{"formula": "Ti3RhZn2 intermetallic", "sg": "P4mm", "xc": "r²SCAN", "magnetic moment [μB/atom]": 0.00}
{"formula": "Zr4Cu3Au intermetallic", "sg": "Pmm2", "xc": "r²SCAN", "magnetic moment [μB/atom]": 0.02}
{"formula": "PtPdNi2 intermetallic", "sg": "Cmmm", "xc": "LDA", "magnetic moment [μB/atom]": 0.51}
{"formula": "Pd2PtNi3 intermetallic", "sg": "R-3m", "xc": "LDA (VWN)", "magnetic moment [μB/atom]": 0.51}
{"formula": "La2Pd2O5", "sg": "P42/m", "xc": "r2SCAN+rVV10", "magnetic moment [μB/atom]": 0.00}
{"formula": "CoNiCu3 intermetallic", "sg": "Imm2", "case": "under 20 GPa", "xc": "LDA", "magnetic moment [μB/atom]": 0.32}
{"formula": "chromium hafnium nitride CrHfN", "sg": "P4/nmm", "xc": "r²SCAN", "magnetic moment [μB/atom]": 0.00}
{"formula": "thallium palladium plutonium sulfide TlPdPu2S4", "sg": "Cmcm", "xc": "r²SCAN", "magnetic moment [μB/atom]": 1.13}
{"formula": "nickel aluminum oxide Ni5Al6O14", "sg": "P-1", "xc": "r²SCAN", "magnetic moment [μB/atom]": 0.00}
{"formula": "WMn4Fe intermetallic", "sg": "Cmmm", "xc": "r²SCAN", "magnetic moment [μB/atom]": 0.43}
{"formula": "F2OSb2Sr2Ti2", "sg": "I4/mmm", "xc": "r²SCAN", "magnetic moment [μB/atom]": 0.00}
{"formula": "As3Ni12Si", "sg": "P4/mmm", "xc": "r²SCAN", "magnetic moment [μB/atom]": 0.06}
{"formula": "Co3Ni intermetallic", "sg": "Pmm2", "xc": "r²SCAN", "magnetic moment [μB/atom]": 1.51}
{"formula": "Ru2O3F3", "sg": "R-3", "xc": "r²SCAN", "magnetic moment [μB/atom]": 0.00}
{"formula": "In2Li2NbRh2Ta", "sg": "I-42d", "xc": "HSEsol", "magnetic moment [μB/atom]": 0.00}
{"formula": "Mn2Pd5Zn intermetallic", "sg": "Cmmm", "xc": "r²SCAN", "magnetic moment [μB/atom]": 1.14}
{"formula": "Ba2CaRuFe2O9", "sg": "P-3m1", "xc": "PBEsol+U", "magnetic moment [μB/atom]": 0.79}
{"formula": "CoTa2O7", "sg": "P21/m", "xc": "r2SCAN+U+rVV10", "magnetic moment [μB/atom]": 0.00}
{"formula": "Rb2SrNpO4", "sg": "P2/m", "xc": "r2SCAN+U", "magnetic moment [μB/atom]": 0.38}
{"formula": "Co2Pd3 intermetallic", "sg": "P4132", "xc": "r²SCAN", "magnetic moment [μB/atom]": 1.02}
{"formula": "iron nickel germanide FeNi2Ge", "sg": "Fm-3m", "xc": "EV93", "magnetic moment [μB/atom]": 0.82}
{"formula": "magnesium gold cobalt carbide MgAu2CoC", "sg": "P4/mmm", "case": "constrained to the MgRh2CoC lattice", "xc": "MS-B86bl", "magnetic moment [μB/atom]": 0.27}
{"formula": "Mn5PtPdNi3 intermetallic", "sg": "Amm2", "xc": "HSE12s", "magnetic moment [μB/atom]": 2.44}
{"formula": "Ta8Ru intermetallic", "sg": "I4/mmm", "xc": "r²SCAN", "magnetic moment [μB/atom]": 0.00}
{"formula": "V3Mn4Al intermetallic", "sg": "Pmmm", "xc": "r2SCAN+rVV10", "magnetic moment [μB/atom]": 0.51}
{"formula": "calcium cobalt silicide Ca2Co5Si4", "sg": "Fmmm", "xc": "r²SCAN", "magnetic moment [μB/atom]": 0.00}
{"formula": "Co2GeO5", "sg": "Pnnm", "xc": "r2SCAN+U", "magnetic moment [μB/atom]": 0.25}
{"formula": "indium tin telluride In2SnTe", "sg": "P4/nmm", "xc": "r²SCAN", "magnetic moment [μB/atom]": 0.00}
{"formula": "double perovskite barium nickel tungstate", "xc": "vdW-DF2", "remark": "in its own antiferromagnetic order", "magnetic moment [μB/atom]": 0.00}
{"formula": "lithium lanthanum nickel oxide LiLa4NiO8", "sg": "Cmmm", "xc": "HSE06", "magnetic moment [μB/atom]": 0.00}
{"formula": "Ca5(AsO4)3Cl", "sg": "P63", "xc": "r²SCAN", "magnetic moment [μB/atom]": 0.00}
{"formula": "tantalum copper silicide TaCuSi", "sg": "P-62m", "xc": "r²SCAN", "magnetic moment [μB/atom]": 0.00}